1. Ba2PtCuSb2 [P-6m2, #187]: PBEsol volume of the unit cell (6 atoms) 171.2 Å³
2. Ta5Mo [C2/m, #12]: PET-OMat-S (machine-learned potential) unit cell volume (12 atoms) 213.8 Å³
3. C18H8B2N4O4 [P-1, #2]: r2SCAN+rVV10 volume of the unit cell 393.2 Å³, number of formula units Z 1
4. astrakhanite-type Na2Cd(SO4)2·4H2O: r²SCAN volume of the unit cell 516.5 Å³, number of formula units Z 2